orthorhombic PdRb2H3 [Immm]; r2SCAN+rVV10; heat of formation: -0.3 eV/atom
orthorhombic hafnium monoboride [Cmcm]; r2SCAN+rVV10; heat of formation: -0.8 eV/atom; vs measured: HfB (phase not stated): formation enthalpy -47 kcal/mol, or -1.02 eV/atom (298 K)
orthorhombic ZrNa2S3 [Immm]; rev-vdW-DF2; heat of formation: -1.5 eV/atom
monoclinic Fe3CuO6 [C2/m]; r2SCAN+U; heat of formation: -1.3 eV/atom
Cu3Zr5Te12 [P2/m]; DFT (r2SCAN); heat of formation: -0.8 eV/atom
tetragonal HfMgLi2O4 [I-4m2]; DFT (PBE); heat of formation: -2.7 eV/atom
orthorhombic WCdPb2O6 [Pmn21]; r2SCAN+rVV10; heat of formation: -1.8 eV/atom
rhombohedral InHgSbTe [R3m]; r2SCAN+rVV10; heat of formation: -0.2 eV/atom
monoclinic BaN [C2/m]; r2SCAN+D3; heat of formation: -0.7 eV/atom
monoclinic Au4Ag9Li3Te8 [C2]; r2SCAN+rVV10; heat of formation: -0.3 eV/atom
CaHo2ZrN4 [Fmm2]; DFT (r2SCAN); heat of formation: -1.9 eV/atom
orthorhombic ThNTe2 [Cmcm]; optB86b-vdW; heat of formation: -1.1 eV/atom
tetragonal Ni2LaSb2 [P4/nmm]; DFT (r2SCAN); heat of formation: -0.7 eV/atom
monoclinic Fe11CaO16 [Pm]; r2SCAN+U; heat of formation: -1.8 eV/atom
orthorhombic PdNiAc2 [Amm2]; DFT (r2SCAN); heat of formation: -0.5 eV/atom
Yb2AlSi2 [Immm]; DFT (r2SCAN); heat of formation: -0.6 eV/atom
rhombohedral Cu4TeI2 [R3m], no spin; HSE06+D3; heat of formation: -0.2 eV/atom
perovskite potassium vanadium trifluoride [Pm-3m]; DFT (r2SCAN); heat of formation: -3.1 eV/atom
Pd2Te4Se3 [P3m1]; r2SCAN+rVV10; heat of formation: -0.2 eV/atom
RbNa3Br4 [Pm-3m]; PBE+D4; heat of formation: -1.7 eV/atom
hexagonal BeY3B5 [P-62m]; DFT (r2SCAN); heat of formation: -0.5 eV/atom
tetragonal CdLi4P2 [P-4m2]; r2SCAN+rVV10; heat of formation: -0.5 eV/atom
orthorhombic MnLiP [Pnma]; hybrid DFT (HSE06); heat of formation: -0.7 eV/atom
orthorhombic Be3Li2K2F10 [P21212]; r2SCAN+rVV10; heat of formation: -3.3 eV/atom